[r2SCAN] Ga5NiZr [#123] (remark: metallic, and in good metals electrons carry most of the heat): Pugh's ratio B/G = 2.51, longitudinal elastic wave velocity (v_l) = 4.80 km/s, sound velocity v_T (shear mode) = 2.45 km/s, average elastic wave velocity v_m = 2.75 km/s, θ_D = 324 K, minimum lattice thermal conductivity κ_min = 0.85 W/(m K)
[r2SCAN] ZnPd2Ba2 [#15] (remark: metallic, and in good metals electrons carry most of the heat): Pugh's ratio B/G = 2.79, longitudinal elastic wave velocity (v_l) = 3.03 km/s, sound velocity v_T (shear mode) = 1.49 km/s, average elastic wave velocity v_m = 1.67 km/s, θ_D = 167 K, minimum lattice thermal conductivity κ_min = 0.38 W/(m K)
[r2SCAN] Zr5HfC4 [#12] (remark: metallic, and in good metals electrons carry most of the heat): Pugh's ratio B/G = 1.57, longitudinal elastic wave velocity (v_l) = 6.46 km/s, sound velocity v_T (shear mode) = 3.79 km/s, average elastic wave velocity v_m = 4.20 km/s, θ_D = 501 K, minimum lattice thermal conductivity κ_min = 1.3 W/(m K)
[r2SCAN] ScMgHfFe [P4mm] (remark: metallic, and in good metals electrons carry most of the heat): Pugh's ratio B/G = 1.97, longitudinal elastic wave velocity (v_l) = 4.29 km/s, sound velocity v_T (shear mode) = 2.36 km/s, average elastic wave velocity v_m = 2.63 km/s, θ_D = 291 K, minimum lattice thermal conductivity κ_min = 0.69 W/(m K)
[r2SCAN] Pd6CrTe2 [#107] (remark: metallic, and in good metals electrons carry most of the heat): Pugh's ratio B/G = 3.30, longitudinal elastic wave velocity (v_l) = 3.99 km/s, sound velocity v_T (shear mode) = 1.85 km/s, average elastic wave velocity v_m = 2.09 km/s, θ_D = 236 K, minimum lattice thermal conductivity κ_min = 0.62 W/(m K)
[r2SCAN] PdRh3La2P4 [#115] (remark: metallic, and in good metals electrons carry most of the heat): Pugh's ratio B/G = 2.46, longitudinal elastic wave velocity (v_l) = 5.48 km/s, sound velocity v_T (shear mode) = 2.81 km/s, average elastic wave velocity v_m = 3.15 km/s, θ_D = 363 K, minimum lattice thermal conductivity κ_min = 0.93 W/(m K)
[r2SCAN] In3ZnPt2Y3 [#189] (remark: metallic, and in good metals electrons carry most of the heat): Pugh's ratio B/G = 2.15, longitudinal elastic wave velocity (v_l) = 4.14 km/s, sound velocity v_T (shear mode) = 2.22 km/s, average elastic wave velocity v_m = 2.48 km/s, θ_D = 264 K, minimum lattice thermal conductivity κ_min = 0.61 W/(m K)
[r2SCAN+rVV10] GeNb3Te6 [#62] (remark: metallic, and in good metals electrons carry most of the heat): Pugh's ratio B/G = 1.54, longitudinal elastic wave velocity (v_l) = 3.20 km/s, sound velocity v_T (shear mode) = 1.89 km/s, average elastic wave velocity v_m = 2.09 km/s, θ_D = 209 K, minimum lattice thermal conductivity κ_min = 0.44 W/(m K)
[r2SCAN+rVV10] N2H7ZnPO4 [#14]: Pugh's ratio B/G = 2.02, longitudinal elastic wave velocity (v_l) = 4.85 km/s, sound velocity v_T (shear mode) = 2.65 km/s, average elastic wave velocity v_m = 2.96 km/s, θ_D = 430 K, minimum lattice thermal conductivity κ_min = 1.4 W/(m K)
[r2SCAN+U] WVAlO6 [#163]: Pugh's ratio B/G = 3.05, longitudinal elastic wave velocity (v_l) = 6.73 km/s, sound velocity v_T (shear mode) = 3.21 km/s, average elastic wave velocity v_m = 3.61 km/s, θ_D = 497 K, minimum lattice thermal conductivity κ_min = 1.6 W/(m K)
[r2SCAN] TaY2Ca3N6 [#12] (remark: metallic, and in good metals electrons carry most of the heat): Pugh's ratio B/G = 1.57, longitudinal elastic wave velocity (v_l) = 7.02 km/s, sound velocity v_T (shear mode) = 4.12 km/s, average elastic wave velocity v_m = 4.57 km/s, θ_D = 566 K, minimum lattice thermal conductivity κ_min = 1.5 W/(m K)
[r2SCAN] RhMnMg2As2 [#72] (remark: metallic, and in good metals electrons carry most of the heat): Pugh's ratio B/G = 2.16, longitudinal elastic wave velocity (v_l) = 5.01 km/s, sound velocity v_T (shear mode) = 2.68 km/s, average elastic wave velocity v_m = 2.99 km/s, θ_D = 346 K, minimum lattice thermal conductivity κ_min = 0.87 W/(m K)
[r2SCAN] BiPd9Mn2 [#123] (remark: metallic, and in good metals electrons carry most of the heat): Pugh's ratio B/G = 3.13, longitudinal elastic wave velocity (v_l) = 4.42 km/s, sound velocity v_T (shear mode) = 2.09 km/s, average elastic wave velocity v_m = 2.35 km/s, θ_D = 280 K, minimum lattice thermal conductivity κ_min = 0.77 W/(m K)
[r2SCAN] Au3Rh2Ti3 [#189] (remark: metallic, and in good metals electrons carry most of the heat): Pugh's ratio B/G = 2.62, longitudinal elastic wave velocity (v_l) = 4.65 km/s, sound velocity v_T (shear mode) = 2.34 km/s, average elastic wave velocity v_m = 2.62 km/s, θ_D = 309 K, minimum lattice thermal conductivity κ_min = 0.81 W/(m K)
[r2SCAN+U+rVV10] C4H20MnN4O18V6 [#2]: Pugh's ratio B/G = 1.82, longitudinal elastic wave velocity (v_l) = 4.92 km/s, sound velocity v_T (shear mode) = 2.77 km/s, average elastic wave velocity v_m = 3.08 km/s, θ_D = 431 K, minimum lattice thermal conductivity κ_min = 1.3 W/(m K)
[r2SCAN] InMn8Zr3 [#156] (remark: metallic, and in good metals electrons carry most of the heat): Pugh's ratio B/G = 1.17, longitudinal elastic wave velocity (v_l) = 4.88 km/s, sound velocity v_T (shear mode) = 3.08 km/s, average elastic wave velocity v_m = 3.39 km/s, θ_D = 397 K, minimum lattice thermal conductivity κ_min = 0.95 W/(m K)
[r2SCAN] In2CuPd3 [#123] (remark: metallic, and in good metals electrons carry most of the heat): Pugh's ratio B/G = 5.75, longitudinal elastic wave velocity (v_l) = 4.10 km/s, sound velocity v_T (shear mode) = 1.54 km/s, average elastic wave velocity v_m = 1.75 km/s, θ_D = 207 K, minimum lattice thermal conductivity κ_min = 0.63 W/(m K)
[r2SCAN] wurtz-stannite CdCu2SiS4: Pugh's ratio B/G = 2.62, longitudinal elastic wave velocity (v_l) = 5.31 km/s, sound velocity v_T (shear mode) = 2.67 km/s, average elastic wave velocity v_m = 3.00 km/s, θ_D = 334 K, minimum lattice thermal conductivity κ_min = 0.83 W/(m K)
[r2SCAN] InZn3Au4Sr2 [#115] (remark: metallic, and in good metals electrons carry most of the heat): Pugh's ratio B/G = 5.05, longitudinal elastic wave velocity (v_l) = 3.09 km/s, sound velocity v_T (shear mode) = 1.22 km/s, average elastic wave velocity v_m = 1.39 km/s, θ_D = 147 K, minimum lattice thermal conductivity κ_min = 0.39 W/(m K)
[r2SCAN] Rh4GaLiO8 [#216]: Pugh's ratio B/G = 2.77, longitudinal elastic wave velocity (v_l) = 6.19 km/s, sound velocity v_T (shear mode) = 3.06 km/s, average elastic wave velocity v_m = 3.43 km/s, θ_D = 462 K, minimum lattice thermal conductivity κ_min = 1.4 W/(m K)
[r2SCAN] Cr8MnAg3S16 [#160] (remark: metallic, and in good metals electrons carry most of the heat): Pugh's ratio B/G = 3.57, longitudinal elastic wave velocity (v_l) = 5.37 km/s, sound velocity v_T (shear mode) = 2.43 km/s, average elastic wave velocity v_m = 2.73 km/s, θ_D = 307 K, minimum lattice thermal conductivity κ_min = 0.81 W/(m K)
[r2SCAN+U] Mn4MgO8 [#166]: Pugh's ratio B/G = 1.54, longitudinal elastic wave velocity (v_l) = 6.83 km/s, sound velocity v_T (shear mode) = 4.03 km/s, average elastic wave velocity v_m = 4.47 km/s, θ_D = 594 K, minimum lattice thermal conductivity κ_min = 1.7 W/(m K)
[r2SCAN] Al4PtPd3Y2 [#115] (remark: metallic, and in good metals electrons carry most of the heat): Pugh's ratio B/G = 5.23, longitudinal elastic wave velocity (v_l) = 4.53 km/s, sound velocity v_T (shear mode) = 1.77 km/s, average elastic wave velocity v_m = 2.00 km/s, θ_D = 226 K, minimum lattice thermal conductivity κ_min = 0.64 W/(m K)
[r2SCAN] ZnNi2Ta2 [#127] (remark: metallic, and in good metals electrons carry most of the heat): Pugh's ratio B/G = 2.57, longitudinal elastic wave velocity (v_l) = 5.00 km/s, sound velocity v_T (shear mode) = 2.53 km/s, average elastic wave velocity v_m = 2.84 km/s, θ_D = 348 K, minimum lattice thermal conductivity κ_min = 0.95 W/(m K)